We ran r²SCAN on Ti4SiC3 MAX phase (plane: (0 0 1), along: 1 0 0) and found that its ideal shear strength of the (001) planes along a is 14.51 GPa and its shear strain at the peak stress is 11 %.
When P63/mmc Zr(10-10) on Fm-3m LiCl(100) is calculated with r2SCAN+rVV10 with HSE06 band edges (remark: this method failed a lab check: a barrier's change between two metals on one substrate), the electron barrier is 2.39 eV and the hole barrier is 5.50 eV.
We ran r²SCAN on ZrCuSiP (P4/nmm, tetragonal) and found that its thermal pressure at 300 K (a) is 4.4 MPa/K, its thermal pressure at 300 K (b) is 4.4 MPa/K and its thermal pressure at 300 K (c) is 4.1 MPa/K.
We ran r2SCAN+rVV10 with HSE06 band edges on F on the Se site (FSe) in Nb2Se9 (P-1, triclinic) (site 2i at 0.23 0.43 0.09) (remark: further charges may be stable) and found that its transition level above valence band (0/-1) is 0.60 eV and its transition level below conduction band (0/-1) is 0.88 eV.
When Cs2Y2UTe6 (C2/m, monoclinic) is calculated with r2SCAN+rVV10 shifted to the HSE06 gap, the refractive index at long wavelengths is 2.40, the electronic permittivity is 5.75, the refractive index at 589 nm is 2.67, the birefringence at long wavelengths is 0.205, the birefringence at 589 nm is 0.402 and the onset of direct absorption at 1 per μm is 2.33 eV.
When YMg2Ag2 (I4/mmm) is calculated with r²SCAN, the field gradient Vzz (Y) is 4.07 ×10²¹ V/m², the field gradient's asymmetry (Y) is 0.00, the field gradient Vzz (Mg) is -0.73 ×10²¹ V/m², the field gradient's asymmetry (Mg) is 0.00, the quadrupole coupling size (Mg) is 3.51 MHz and the highest NQR line (Mg) is 1.05 MHz.
When AsCl5 (C2/m) (at 1 GPa) is calculated with PBEsol+D3(BJ)+SOC, the calculated band gap is 1.17 eV.
We ran Boltzmann equation in r2SCAN on BaZn2Si2O7 (Cmcm, orthorhombic) and found that its share of the lattice thermal conductivity that is tunnelling between modes at 300 K by the Boltzmann equation in r2SCAN is 11.47 %, its ratio of the best direction's lattice thermal conductivity to the worst's at 300 K by the Boltzmann equation in r2SCAN is 1.70, its lattice thermal conductivity in r2SCAN at 300 K in the worst direction is 1.98 W/(m K), its mean width of the phonons, as a share of their frequency, at 300 K by the Boltzmann equation in r2SCAN is 2.34 % and its mean lattice thermal conductivity at 300 K by the Boltzmann equation in r2SCAN is 2.76 W/(m K).